{"compound": "ordered PtSe1.5Te0.5", "space_group": "C2/m, #12", "system": "2D form, 1 ML", "method": "HSE", "theoretical band gap [eV]": 1.41}
{"compound": "GaTaSe2", "space_group": "P-6m2", "method": "r²SCAN", "theoretical band gap [eV]": 0.00}